First-principles data

Zr5Sb3As [#193] | PBEsol with spin–orbit coupling | maximum phonon energy: 34 meV